(101) AuBi$_2$Tl$_5$ surface (C2/c, No. 15)
functional: RPBE
remark: relaxed again to a volume 11% larger than its try's
RPBE adsorption energy of C: 4.73 eV